First-principles data

1. triclinic C4 Hf1 Mo1 Zr2 [P-1, triclinic], germanium substitutional on carbon (next to 2 Hf, 1 Mo and 3 Zr), site fraction 1/16: HSE06 substitution energy 3.3 eV
2. trigonal Ge2 Pd1 Pt2 Y1 [P-3m1, trigonal]: r²SCAN bare conduction-electron plasma energy E_p 5.06 eV, minimum principal-axis bare plasma energy ħω_p,min 1.84 eV, energy of the lowest plasmon mode 14.04 eV, localised surface plasmon Q factor (−ε_1/ε_2) for 633 nm light 0.21, percentage of solar radiation absorbed by an opaque slab 39 %, daylight transmission at 10 nm thickness 36 %